Computed values

Al2GaInSb4 [Amm2, #38], point defect Sn_Ga, substitution level 1/4 by r2SCAN meta-GGA -> substitutional energy 0.97 eV
TaTiC2 [R-3m, #166], vanadium atom occupying a Ta lattice site, substitution level 1/8 by DFT (PBE) (remark: doubtful: it includes the strain energy of another functional's geometry) -> substitutional energy 0.55 eV
FeBaF4 [Cmc21, #36], point defect Cu_Fe, substitution level 1/4 by DFT (PBE) -> substitutional energy 0.17 eV
Al10TiNb [P312, #149], point defect Zn_Al (site 2 of 5), substitution level 1/30 by DFT-LDA (remark: doubtful: it includes the strain energy of another functional's geometry) -> substitutional energy 0.53 eV
Ga2InN3 [Cm, #8], point defect Cd_In (site 1 of 2), substitution level 1/4 by r2SCAN meta-GGA (remark: doubtful: it includes the strain energy of another functional's geometry) -> substitutional energy 2.28 eV
NiTiSi4 [P4/mmm, #123], point defect Pt_Ni, substitution level 1/4 by MACE-MPA-0 (machine-learned potential) -> substitutional energy -0.14 eV
Si2CGe [Pmm2, #25], point defect Sb_Si (next to 2 Ge and 2 Si), substitution level 1/16 by PBE+rVV10L (remark: doubtful: it includes the strain energy of another functional's geometry) -> substitutional energy 1.42 eV
ZnCdSe2 [P-4m2, #115], point defect Al_Zn, substitution level 1/8 by DFT (PBEsol) (remark: doubtful) -> substitutional energy 0.50 eV